orthorhombic La2GaSbO7 (Imma), temp. 300 K; r²SCAN; frequency ω at which the normalized cumulative κL of 100 nm grains reaches 50% 77 cm⁻¹; frequency ω at which the normalized cumulative κL of 100 nm grains reaches 90% 266 cm⁻¹
hexagonal Sc4SbN3 (P63/mmc), temp. 600 K; r²SCAN; frequency ω at which the normalized cumulative κL of 100 nm grains reaches 50% 150 cm⁻¹; frequency ω at which the normalized cumulative κL of 100 nm grains reaches 90% 276 cm⁻¹
orthorhombic FeAsP (Pmn21), temp. 300 K; r²SCAN; frequency ω at which the normalized cumulative κL of 100 nm grains reaches 50% 163 cm⁻¹; frequency ω at which the normalized cumulative κL of 100 nm grains reaches 90% 295 cm⁻¹
NaFeO2 (P41212), at 300 K; r²SCAN+U; frequency ω at which the normalized cumulative κL of 100 nm grains reaches 50% 68 cm⁻¹; frequency ω at which the normalized cumulative κL of 100 nm grains reaches 90% 191 cm⁻¹
orthorhombic AgPdRhO4 (Imma), temp. 600 K; r²SCAN; frequency ω at which the normalized cumulative κL of 100 nm grains reaches 50% 164 cm⁻¹; frequency ω at which the normalized cumulative κL of 100 nm grains reaches 90% 325 cm⁻¹
monoclinic Sr2HoNbO6 (P21/c), temp. 300 K; r²SCAN; frequency ω at which the normalized cumulative κL of 100 nm grains reaches 50% 72 cm⁻¹; frequency ω at which the normalized cumulative κL of 100 nm grains reaches 90% 223 cm⁻¹
tetragonal Li6MoN4 (P42/nmc), temp. 300 K; r²SCAN; frequency ω at which the normalized cumulative κL of 100 nm grains reaches 50% 118 cm⁻¹; frequency ω at which the normalized cumulative κL of 100 nm grains reaches 90% 355 cm⁻¹
trigonal ZnSiTeO6 (P-31c), temp. 600 K; r²SCAN; frequency ω at which the normalized cumulative κL of 100 nm grains reaches 50% 97 cm⁻¹; frequency ω at which the normalized cumulative κL of 100 nm grains reaches 90% 409 cm⁻¹
monoclinic CuPdTeO6 (C2/c), temp. 600 K; r²SCAN; frequency ω at which the normalized cumulative κL of 100 nm grains reaches 50% 85 cm⁻¹; frequency ω at which the normalized cumulative κL of 100 nm grains reaches 90% 238 cm⁻¹
tetragonal MgCdSi2As4 (I-4), temp. 600 K; r²SCAN; frequency ω at which the normalized cumulative κL of 100 nm grains reaches 50% 51 cm⁻¹; frequency ω at which the normalized cumulative κL of 100 nm grains reaches 90% 142 cm⁻¹
monoclinic Cu2ZnSiTe2S2 (C2), temp. 600 K; r²SCAN; frequency ω at which the normalized cumulative κL of 100 nm grains reaches 50% 42 cm⁻¹; frequency ω at which the normalized cumulative κL of 100 nm grains reaches 90% 69 cm⁻¹
InAl2CrS6 (C2/c), at 300 K; r²SCAN; frequency ω at which the normalized cumulative κL of 100 nm grains reaches 50% 57 cm⁻¹; frequency ω at which the normalized cumulative κL of 100 nm grains reaches 90% 220 cm⁻¹
orthorhombic SnTe (Pnma), temp. 300 K; r²SCAN+rVV10; frequency ω at which the normalized cumulative κL of 100 nm grains reaches 50% 38 cm⁻¹; frequency ω at which the normalized cumulative κL of 100 nm grains reaches 90% 115 cm⁻¹
cubic Y2MnTe4 (Fd-3m), temp. 300 K; r²SCAN+rVV10; frequency ω at which the normalized cumulative κL of 100 nm grains reaches 50% 36 cm⁻¹; frequency ω at which the normalized cumulative κL of 100 nm grains reaches 90% 107 cm⁻¹
tetragonal Zr2Ni2GaBi (I-42d), temp. 600 K; r²SCAN; frequency ω at which the normalized cumulative κL of 100 nm grains reaches 50% 71 cm⁻¹; frequency ω at which the normalized cumulative κL of 100 nm grains reaches 90% 154 cm⁻¹
orthorhombic SrLaCoO4 (Cmcm), temp. 300 K; r²SCAN+U; frequency ω at which the normalized cumulative κL of 100 nm grains reaches 50% 85 cm⁻¹; frequency ω at which the normalized cumulative κL of 100 nm grains reaches 90% 370 cm⁻¹
SiTe2 (P21/c), at 300 K; r²SCAN+rVV10; frequency ω at which the normalized cumulative κL of 100 nm grains reaches 50% 32 cm⁻¹; frequency ω at which the normalized cumulative κL of 100 nm grains reaches 90% 138 cm⁻¹
wollastonite (CaSiO3) (P-1), at 600 K; r²SCAN; frequency ω at which the normalized cumulative κL of 100 nm grains reaches 50% 79 cm⁻¹; frequency ω at which the normalized cumulative κL of 100 nm grains reaches 90% 463 cm⁻¹
monoclinic CuScTe2 (C2/m), temp. 300 K; r²SCAN+rVV10; frequency ω at which the normalized cumulative κL of 100 nm grains reaches 50% 45 cm⁻¹; frequency ω at which the normalized cumulative κL of 100 nm grains reaches 90% 185 cm⁻¹